At the r2SCAN level, CoAl2Cr3S8 (space group R3m) (at 600 K) shows a phonon thermal conductivity in the a direction inside one 100 nm grain of 3.8 W/mK, a phonon thermal conductivity in the b direction inside one 100 nm grain of 3.8 W/mK and an intragrain lattice thermal conductivity along c for a grain size of 100 nm of 3.2 W/mK.
According to r2SCAN+rVV10 with HSE06 band edges, the cobalt(0001)/TiO2-terminated strontium titanate (001) interface has an n-SBH of 0.386 eV.
According to HSE06, Si(NH₃)₂F₄·2NH₃ (space group Cmce) has a calculated band-gap energy of 6.88 eV.
According to r2SCAN+rVV10, LiHgO (space group C2/m) has a hole effective mass at 20° from the normal to the bc plane of 0.75 m0, a m_h* (20° from c) of 1.7 m0 and an effective hole mass parallel to b of 1.9 m0.
At the r2SCAN level, CsMnP (space group P4/nmm) shows a mean-field critical temperature of 1140 K and a Weiss temperature θ_W of -2280 K.
According to r2SCAN, MnFeGa(101) surface (space group Pnma) (Ga-terminated, with Mn beneath) has an E_surf of 1.74 J m⁻².
According to r2SCAN with HSE06 band edges, the point defect Al(Mg) in karrooite (MgTi₂O₅) (space group Cmcm) (under the most favorable growth conditions for the defect) (remark: further charges may be stable) has an E_form at the VBM (q = +1) of -3.66 eV.
At the r2SCAN+rVV10 level, Mn5Si3-type Y₅Si₃(101̄0) on a t-HfO₂(100) substrate (remark: this method failed a lab check: work of separation) shows a separation work of 2.57 J m⁻².
According to HSE06, WCr(001) surface (space group P4/nmm) (6.0 Å thick) has an E_vac − E_F of 4.53 eV.
At the r2SCAN level, Ba₆AgIn₃ (space group P2₁/m) shows a formation enthalpy of -0.39 eV per atom.
At the PBEsol level, LiSbSe₂ (space group I4₁/amd) shows a formation enthalpy of -0.65 eV per atom.
At the r2SCAN level, Sc₃MnCu₂ (space group P4/mmm) shows a shear modulus G of 46.6 GPa, a modulus of elasticity of 117 GPa, a Poisson's ratio σ of 0.26, a density of 4.93 g/cm³, an incompressibility K of 80.4 GPa and an A_U of 0.18.
According to r2SCAN+SOC, W₂NiPt (space group Pmm2) (at 2 GPa) has a D(E) averaged from about 0.2 eV below to about 0.2 eV above E_F of 0.650 states/eV per atom and a Fermi velocity averaged over the Fermi surface of 3.707 10⁵ m/s.
According to r2SCAN, WGa₄ (space group Im3̄m) has a ⟨V_Bader⟩(W) of 19.7 Å^3 and a ⟨V_Bader⟩(Ga) of 20.0 Å^3.
According to HSE06, the (Fᵢ + Fᵢ) complex in alpha-quartz SiO₂ (space group P3₂21) (remark: the host may rearrange around F_i–F_i(0); shallow levels aren't counted) has a q_max (most positive stable charge) of 0 e.
According to r2SCAN+U, CrV₂O₅ (space group Cc) has a Curie point of 122 K, a mean-field critical temperature of 230 K, a Weiss temperature θ_W of 153 K, a bandwidth of spin-wave excitations of 177 meV, a spin-wave stiffness of 35 meV Å² and an exchange stiffness constant A_ex of 1.0 pJ/m.
At the PBEsol level, Be₅Co (space group F4̄3m) shows a volume per atom of 7.9 A^3/atom.
According to r2SCAN+SOC, YPdCdGe₂ (space group I4̄m2) has a volume per atom of 19.4 A^3/atom.
According to r2SCAN+rVV10, tetragonal copper gallium diselenide (110) on a cubic aluminum arsenide (110) substrate has a separation work of 1.51 J m⁻², a minimum interfacial distance of 2.35 angstrom and an interface dipole potential step ΔV of 0.0576 eV.
According to PET-OMAD-S (machine-learned potential), TaNb₂W₂Ru (space group Cmmm) has a lowest zone-centre optic mode frequency (negative when imaginary) of 53.89 cm⁻¹.
According to HSE06, Ac₂Ni₃O₉ (space group I23) has a formation enthalpy of -1.74 eV per atom.
According to r2SCAN, La₂ScAg₃Sn₄ (space group P4̄m2) has a bare plasma frequency ω_pl of 2.30 eV, a √⟨v_F²⟩ of 4.79 ×10⁵ m/s, a λ × ρ_0 of 54.5 ×10⁻¹⁶ Ω m², a smallest principal plasma frequency of 0.94 eV, a largest principal plasma frequency of 2.73 eV and a resistivity scaling figure of merit ρλ for the best axis of 41.4 ×10⁻¹⁶ Ω m².
At the r2SCAN+rVV10 with HSE06 band edges level, tetragonal niobium phosphide (101) deposited on monoclinic lead sesquioxide (101̄) (remark: this method failed a lab check: a barrier's change between two metals on one substrate) shows an n-SBH of 0.0852 eV and a p-SBH of 1.90 eV.
At the HSE06 level, LaIrS₃ (space group Pnma) shows a calculated direct band gap of 1.58 eV and a calculated SOC-corrected band gap of 1.46 eV.